Crystal  Space group  System  Theory  Remark  Result
AgCuCdSiS4  I-4  -  HSE  -  lowest optical phonon at the zone centre (negative if imaginary) 50.42 cm⁻¹
ScPdIn5  P4/mmm  -  GGA-PBEsol  -  lowest optical phonon at the zone centre (negative if imaginary) 72.41 cm⁻¹; resistivity from phonons at 300 K (in the basal plane) 13.72 μΩ cm; resistivity from phonons at 300 K (along c) 29.59 μΩ cm; electron-phonon coupling constant λ 0.396; electrons' mean free path at 300 K 8.681 nm
TiTaAuC  R3m  -  GGA-PBEsol  -  lowest optical phonon at the zone centre (negative if imaginary) 83.90 cm⁻¹
CsCl-type PdCu  -  -1.5% biaxial strain parallel to (111), zero out-of-plane strain  HSE  -  lowest optical phonon at the zone centre (negative if imaginary) 211.5 cm⁻¹
titanium zinc indium nitride Ti4ZnInN2  P-6m2  -3% uniaxial deformation along [1-100], cell otherwise fixed  PET-MAD-S 1.6 (machine-learned potential)  -  lowest optical phonon at the zone centre (negative if imaginary) 79.97 cm⁻¹
rubidium radium fluoride RbRaF6  Pm-3  +2% uniaxial deformation along [001], cell otherwise fixed  GGA-PBEsol  -  lowest optical phonon at the zone centre (negative if imaginary) 62.98 cm⁻¹
In2AlAs2Sb  P3m1  cell parameters taken from In2AlP2Sb  MACE-MPA-0 (machine-learned potential)  -  lowest optical phonon at the zone centre (negative if imaginary) 31.95 cm⁻¹
KLaSe2  P63/mmc  -  r2SCAN+D3(BJ)-ATM  -  lowest optical phonon at the zone centre (negative if imaginary) 32.38 cm⁻¹; mean electronic relative permittivity 4.835; long-wavelength refractive index (mean over directions) 2.199; birefringence (extraordinary less ordinary index) -0.276
vanadium phosphide VP2  C2/m  +0.8% uniaxial deformation along [001]  PET-MAD-S 1.6 (machine-learned potential)  -  lowest optical phonon at the zone centre (negative if imaginary) 219.3 cm⁻¹
NbAsS  Immm  -1.5% uniaxial deformation along [001]  GGA-PBEsol  -  lowest optical phonon at the zone centre (negative if imaginary) -64.53 cm⁻¹
GeSe  P3m1  -  LDA  doubtful: it relaxed to a cell whose proportions differ from the given one's by over 8%  lowest optical phonon at the zone centre (negative if imaginary) 177.2 cm⁻¹
calcium silver antimonide CaAgSb  F-43m  -  GGA-PBEsol  -  lowest optical phonon at the zone centre (negative if imaginary) 124.3 cm⁻¹
Ca2Pd4SiGeP2  Amm2  -  GGA-PBEsol  -  lowest optical phonon at the zone centre (negative if imaginary) 91.45 cm⁻¹
magnesium zinc telluride MgZn5Te6  P3m1  ε_biax = +1.6% in the (10-10) plane  GGA-PBEsol  -  lowest optical phonon at the zone centre (negative if imaginary) 22.63 cm⁻¹
intermetallic Pb7Sn3  C2/m  ε_biax = -2% in the (001) plane  PET-OMAD-S (machine-learned potential)  -  lowest optical phonon at the zone centre (negative if imaginary) 26.33 cm⁻¹
InAl2P2Sb  I-4m2  -  GGA-PBEsol  -  lowest optical phonon at the zone centre (negative if imaginary) 66.26 cm⁻¹